Compound; Symmetry; System; Method; Remark; Result
CuLa3; P4/mmm; (110) surface, 7.7-Å-thick slab; DFT (LDA); -; work function 3.0 eV
Ag2MgGeS4; Pc; -; an optimally tuned hybrid (PBE-based, with a spin-orbit correction); -; theoretical excess of the least direct gap over the band gap, by the optimally tuned hybrid 0.00 eV
Bi5La4Y; I4/m; -; r2SCAN+rVV10; -; "wavelength (dip in reflectance) 660 nm; reflectance (dip in reflectance) 38 %"
C15H12FN3O; P2_1; -; r2SCAN+rVV10 shifted to the HSE06 gap; -; "refractive index at 589 nm (at 29° from c) 1.79; refractive index at 589 nm (along b) 1.90; refractive index at 589 nm (at 29° from a) 1.92"
B3GaN3P; P3m1; (11-20) surface, 5.8-Å-thick slab; HSE12s; -; surface electron affinity 3.4 eV
Ag2Zn3; Immm; -; DFT-r2SCAN; -; formation energy 0.0 eV per atom
LaSc5Al4; P4/mmm; -; DFT-r2SCAN; -; "field gradient Vzz (La) -15.2 ×10²¹ V/m²; field gradient's asymmetry (La) 0.00; quadrupole coupling size (La) 75.6 MHz; highest NQR line (La) 16.2 MHz"
N2OZr2; I4/mmm; (101) surface, 11.3-Å-thick slab; GAM; -; surface ionization energy 4.9 eV
Tl2GeSe3; P-1; +0.75% biaxial strain in the (001) plane; DFT-r2SCAN; -; "longest distance from Ge to its first shell of neighbours 2.419 Å; strain normal to the (001) plane -0.526 %"
ScSn2TaO6; Amm2; -; DFT-r2SCAN; -; lowest optical phonon at the zone centre (negative if imaginary) 67.02 cm⁻¹
IrNaO6Pr2; P2_1/c; (010) surface, terminated by O over O and Pr, from the bulk band edges; DFT-r2SCAN; 4f levels left out; surface ionization energy 4.4 eV
Ag2Sr2Zn3; C2/m; -; DFT-r2SCAN; -; "interband ε2 (0.5 eV) 81; interband ε2 (0.75 eV) 43; interband ε2 (1 eV) 34; interband ε2 (1.25 eV) 21; interband ε2 (1.5 eV) 14; interband ε2 (2 eV) 8.8"
Co2B (dicobalt boride); Pnma; -; DFT-r2SCAN; -; site moments (B) -0.09 μB
Cd7S8Se8Zn; R3; -; DFT-r2SCAN; -; formation energy -0.5 eV per atom
K8PbTe6; I-42m; -; r2SCAN+rVV10; -; "unscreened plasma energy of free electrons 2.25 eV; least unscreened plasma energy over polarisations 0.70 eV; lowest plasmon 1.76 eV; width of clear window above plasmon 0.37 eV; sunlight absorbed by an opaque piece 73 %; daylight through a 10 nm film 79 %"
NiPtS4; C2/m; -; r2SCAN+rVV10; -; mean interband ε2 from 800 to 2500 nm 16